Simulation summary

Sr2CaF6 in I4/mmm was studied in r²SCAN, where its volume of the unit cell (Z = 2) equals 274.5 Å³.

Within r²SCAN, AlIn3Ga4P6Sb2 in Pm is found to have a unit-cell volume of 390.0 Å³ and a number of formula units Z of 1.

Within r²SCAN+rVV10, BaCaBi in #129 is found to have a cell volume (Z = 2) of 230.7 Å³.

barite-type BaCrO₄ was studied in r²SCAN+D3, where its unit cell volume (Z = 4) equals 364.3 Å³.

Hf₄TlC₃ in #194 was studied in r²SCAN, where its unit cell volume (16 atoms) equals 241.9 Å³.

Within GGA-PBEsol, Zr₂Ge in #140 is found to have a unit cell volume of 233.2 Å³, a number of formula units Z of 4 and a volume per atom of 19.43 Å³.

Within GGA-PBEsol, AgCuSn in #26 is found to have a unit cell volume (6 atoms) of 107.8 Å³.

Within r²SCAN, MnFe2Ga3 in P4/mmm is found to have a unit cell volume of 79.50 Å³ and a number of formula units Z of 1.

BaAgBiSeS₂ in #6 was studied in HSE, where its conventional cell volume equals 329.4 Å³, its number of formula units Z equals 2 and its volume per atom equals 27.45 Å³.

Within r²SCAN, In₄Al₃As₄Sb₃ in #160 is found to have a volume of the conventional unit cell (hexagonal axes) of 1210 Å³, a number of atoms in the cell of 42 and a volume per atom of 28.81 Å³.

Within r²SCAN, Ca₂MgGeN in #123 is found to have a unit cell volume (5 atoms) of 98.66 Å³ and a volume per atom of 19.73 Å³.

Within PET-OMAD-S (machine-learned potential), ordered Sr₀.₇₅Ca₀.₂₅Te in #221 is found to have a unit-cell volume (8 atoms) of 278.6 Å³.

Sc₂InAlN₄ in #47 was studied in GGA-PBE, where its cell volume equals 89.75 Å³ and its number of formula units Z equals 1.

Within r²SCAN, CuAuAgIn2Sn in Pmm2 is found to have a unit cell volume of 129.4 Å³ and a number of formula units Z of 1.

K2AgVSe4 in Fddd was studied in PET-OMat-S+D3(BJ) (machine-learned potential), where its unit cell volume (64 atoms) equals 1756 Å³.

Ta₂CSeS in #156 was studied in r²SCAN+rVV10, where its unit-cell volume (Z = 1) equals 82.40 Å³ and its volume per atom equals 16.48 Å³.

Within PET-OMat-S (machine-learned potential), Si3P4 in P63 is found to have a cell volume V (Z = 2) of 303.4 Å³.

In₂Al₃GaP₃As₃ in #1 was studied in PET-OMAD-S+D3(BJ) (machine-learned potential), where its cell volume V (Z = 1) equals 270.1 Å³ and its volume per atom equals 22.51 Å³.

Within GGA-PBE, Hf₅Sn₂S₁₂ in #12 is found to have a cell volume V (38 atoms) of 1162 Å³.

SrAgSi in #194 was studied in r²SCAN-L, where its unit cell volume equals 151.8 Å³ and its number of atoms in the cell equals 6.

Within GGA-PBE, zincblende AlAs in #216 is found to have a conventional cell volume of 188.4 Å³ and a number of formula units Z of 4.

Zr₈AgAuIn₂ in #12 was studied in GGA-PBEsol, where its unit cell volume equals 500.4 Å³, its number of atoms in the cell equals 24 and its volume per atom equals 20.85 Å³.

Within r²SCAN+D4, CuI in P-3m1 is found to have a volume of the conventional unit cell of 106.2 Å³ and a number of formula units Z of 2.

C15 TaV₂ was studied in PET-OMAD-S (machine-learned potential), where its cell volume (24 atoms) equals 350.1 Å³ and its volume per atom equals 14.59 Å³.